Calculations on InPaF8 (P-4) (ion: F, by: vacancy) with the learned potential PET-MAD (on structures that it relaxed and DFT didn't) yield an Em for F vacancy migration (ML potential) of 0.20 eV and an Em(V_F) for 3D percolation (MLIP) of 0.32 eV.